Task: estimate the r2SCAN result for CrS (P63/mmc).
Answer: unit cell volume (4 atoms) 63.84 Å³ and volume per atom 15.96 Å³

Q: What does PBEsol give for BaO3Pb (R3m)?
A: The unit cell volume (hexagonal axes, Z = 3) is 236.0 Å³.

Task: estimate the LDA result for vacancy-ordered double perovskite Cs2I6Te.
Answer: volume of the unit cell 1467 Å³ and number of formula units Z 4

Q: What does PBEsol give for Ba2PbSrTe4 (P2/m)?
A: The cell volume V is 306.2 Å³, the number of formula units Z is 1 and the volume per atom is 38.28 Å³.

Task: estimate the WC result for AuSiSr (P-6m2).
Answer: unit-cell volume (3 atoms) 72.04 Å³

Task: estimate the PET-MAD-S 1.6+D3(BJ) (machine-learned potential) result for CaP2Se3SrTe3 (P1).
Answer: cell volume V 304.1 Å³ and number of formula units Z 1

Q: What does PET-MAD-S 1.6 (machine-learned potential) give for IPPd8 (P-4)?
A: The cell volume is 163.6 Å³ and the number of atoms in the cell is 10.

Q: What does r2SCAN give for Sc2ZnZr3 (P4/mmm)?
A: The cell volume V (6 atoms) is 131.9 Å³.

Task: estimate the r2SCAN result for AlNaO4Sn (P-6).
Answer: unit cell volume 221.3 Å³ and number of atoms in the cell 21

Q: What does r2SCAN give for Nb6PdTa (Pm-3)?
A: The cell volume V is 143.0 Å³ and the number of formula units Z is 1.

Task: estimate the BEEF-vdW result for AgIn3NiRh (Amm2).
Answer: cell volume 216.7 Å³ and number of formula units Z 2

Q: What does MACE-MPA-0 (machine-learned potential) give for AuSbSr (P-6m2)?
A: The unit cell volume (9 atoms) is 258.8 Å³.

Task: estimate the LDA result for CuO2Sn (P4mm).
Answer: volume of the conventional unit cell 58.21 Å³ and number of atoms in the cell 4

Q: What does SOGGA give for Mn3Nb2Ru3TaTi3 (Cmm2)?
A: The conventional cell volume (Z = 2) is 334.7 Å³ and the volume per atom is 13.95 Å³.

Task: estimate the r²SCAN+rVV10 result for C32H24N2O8Rh2 (C2/m).
Answer: unit cell volume (136 atoms) 1565 Å³ and volume per atom 11.51 Å³

Task: estimate the r²SCAN+rVV10 result for GeO6Se2 (Pa-3).
Answer: cell volume 464.8 Å³ and number of formula units Z 4

Q: What does MACE-MPA-0 (machine-learned potential) give for BIn3As4 (Amm2)?
A: The unit cell volume is 406.6 Å³, the number of atoms in the cell is 16 and the volume per atom is 25.41 Å³.

Task: estimate the r2SCAN result for AlTi7 (P4/mmm).
Answer: cell volume 135.9 Å³ and number of formula units Z 1

Q: What does r2SCAN give for Na (P63/mmc)?
A: The conventional cell volume is 75.56 Å³ and the number of atoms in the cell is 2.

Task: estimate the HSE06 result for ScCo2 (Fd-3m) (remark: doubtful: the cell isn't fully relaxed).
Answer: unit cell volume (24 atoms) 339.6 Å³

Q: What does PET-MAD-S 1.6 (machine-learned potential) give for Pd2SeS (P42)?
A: The cell volume V is 298.2 Å³ and the number of formula units Z is 4.

Task: estimate the PET-OMat-S (machine-learned potential) result for AgGdHgPt (F-43m).
Answer: volume of the conventional unit cell (Z = 4) 342.1 Å³

Q: What does r2SCAN give for Si4TaW (P4/mmm)?
A: The unit cell volume (6 atoms) is 83.55 Å³.

Task: estimate the PBEsol result for Zn3Ag5Al4 (Cm).
Answer: cell volume 373.1 Å³ and number of formula units Z 2

Task: estimate the r²SCAN+rVV10 result for Cl6Cs2NaPu (I4/m).
Answer: unit-cell volume 625.6 Å³ and number of atoms in the cell 20

Q: What does r2SCAN give for B4Fe3V (P-4m2)?
A: The unit cell volume is 133.4 Å³, the number of atoms in the cell is 16 and the volume per atom is 8.340 Å³.

Task: estimate the PBEsol result for AlGa7N8 (P3m1).
Answer: unit cell volume 180.1 Å³ and number of formula units Z 1

Q: What does r2SCAN give for Fe6GaV5 (Immm)?
A: The unit cell volume (24 atoms) is 303.4 Å³.

Q: What does r2SCAN give for As3KMn4 (P4/mmm)?
A: The cell volume V is 176.2 Å³ and the number of atoms in the cell is 8.

Task: estimate the HSE06+D3 result for As2S2Se (R-3m).
Answer: cell volume (hexagonal axes, 15 atoms) 301.2 Å³

Task: estimate the SevenNet-l3i5 (machine-learned potential) result for GaPdSc (Pnma).
Answer: cell volume (12 atoms) 212.5 Å³

Q: What does PET-OMat-S (machine-learned potential) give for C15 Zn2Zr (Fd-3m)?
A: The volume of the conventional unit cell (Z = 8) is 406.9 Å³ and the volume per atom is 16.95 Å³.